- wurtz-stannite Ag2CdGeS4: AMSET without the carriers' screening of phonons (r2SCAN's bands fitted to HSE06's, with spin-orbit coupling) relative contribution of polar optical phonons to hole scattering in the pure crystal at 600 K 91 %, AMSET peak σS² along the most favorable axis divided by σS² along the least favorable axis at equal p-type doping and 600 K 3.5, p-type PF_max (AMSET, best axis, 600 K) 9.8 μW/(cm K²), AMSET-predicted p-type electrical conductivity at a carrier density of 10¹⁹ cm⁻³ and T = 600 K 8 S/cm, hole drift mobility μ computed using AMSET at a carrier density of 10¹⁹ cm⁻³ and 600 K 5 cm²/Vs
- WCrSi2 in P4mm: r2SCAN Fermi-level density of states g(E_F) in the presence of SOC 0.27 per eV per atom, binding energy per atom relative to free atoms (SOC included) 5.25 eV atom⁻¹